compound, symmetry, case, theory, remark, result
CaO₄Sn₂, Imma, -, r2SCAN+SOC, -, intrinsic σ/τ along the a axis at 900 K 8.8e-05 ×10¹⁸ per Ω m s; σbb/τ at zero doping and T = 900 K 0.00012 ×10¹⁸ per Ω m s; c-axis electrical conductivity per relaxation time σ/τ of the undoped material at 900 K 5.4e-05 ×10¹⁸ per Ω m s
O₄TiZr, P2/c, Al_Ti, r2SCAN with HSE06 band edges, -, 0–0 transition energy for electron capture starting from charge state 0 3.75 eV; E_rel (e⁻ capture at q = 0) 1.09 eV; average phonon energy ⟨ħω⟩ for electron trapping at a defect of charge 0 57 meV; lower-bound Huang-Rhys factor for capture of an electron by the defect with charge 0 19.1; vertical emission energy for radiative electron capture by the 0 state 2.66 eV
BaCuLaSe₃, Pnma, -, r2SCAN+rVV10, -, one-dimensional r.m.s. amplitude of vibration of barium atoms at 298 K 0.107 Å; one-dimensional r.m.s. amplitude of vibration of lanthanum atoms at 298 K 0.092 Å; one-dimensional r.m.s. amplitude of vibration of copper atoms at 298 K 0.130 Å; one-dimensional r.m.s. amplitude of vibration of selenium atoms at 298 K 0.097 Å
MgIr2B2, Fddd, -, r2SCAN meta-GGA, -, formation enthalpy -0.5 eV per atom
Yb₂Zn₁₇, R3̄m, -, r2SCAN meta-GGA, -, nearest-neighbour Zn–Zn distance 2.52 Å; NN Yb–Zn separation 3.07 Å
CSbY₃, Cmmm, -, r2SCAN meta-GGA, -, orbital-resolved DOS at EF for Y 4d (eV⁻¹ per Y atom) 0.66; orbital-resolved DOS at EF for C 2p (eV⁻¹ per C atom) 0.076; orbital-resolved DOS at EF for Sb 5s (eV⁻¹ per Sb atom) 0.011; orbital-resolved DOS at EF for Sb 5p (eV⁻¹ per Sb atom) 0.083
FeIr₃, Pm3̄m, dilute P dopant, r2SCAN meta-GGA, it replaces Ir; with a chemical potential of -0.03 eV for the replaced atom, solution energy referenced to the solute's elemental chemical potential 0.21 eV
F₆InK₃, P2₁/c, -, r2SCAN meta-GGA, -, electric field gradient Vzz at In 1.33 ×10²¹ V/m²; EFG asymmetry (In) 0.42; In quadrupolar coupling constant CQ (absolute value) 24.9 MHz; highest pure quadrupole resonance frequency of indium 4.09 MHz
Ca₅InPd₄, P4/mmm, -, r2SCAN meta-GGA, -, average volume per atom 23 Å³/atom
baddeleyite (O₂Zr), -, "N_O, 4e (0.43, 0.17, 0.66)", r2SCAN with HSE06 band edges, further charges may be stable, 0–0 transition energy for electron capture starting from charge state 0 3.16 eV; average phonon energy ⟨ħω⟩ for electron trapping at a defect of charge 0 55 meV; vertical emission energy for radiative electron capture by the 0 state 2.18 eV
Au₂K₄PSb, Amm2, -, HSE06 hybrid DFT, -, average volume per atom 32 Å³/atom
CaF₆Sn, R3̄, Sn_Ca, r2SCAN with HSE06 band edges, further charges may be stable, emission FWHM at 300 K for hole capture in charge state 0 0.84 eV
(221̄)-oriented C₄Hf₄Zr surface, P1̄, -, r2SCAN meta-GGA, -, γ_surf 2.0 J/m2
Ga₂GeO₆Zn, P3̄m1, -, PET-MAD-S 1.6+D3(BJ) (machine-learned potential), without LO-TO splitting, highest-frequency Γ mode without LO–TO splitting 792 1/cm
kesterite Ag₂S₄SnZn, -, "Sb_Sn, defect formation energy minimized over growth conditions", r2SCAN with HSE06 band edges, -, "defect formation energy ΔHD,q (q = +1, EF = EV) -0.19 eV; defect formation energy ΔHD,q (q = 0, EF = EV) 0.83 eV; defect formation energy ΔHD,q (q = -1, EF = EV) 2.29 eV"
Au3In, Pmmn, -0.75% biaxial strain in the (001) plane, HSE06 hybrid DFT, -, calculated E_gap 0.0 eV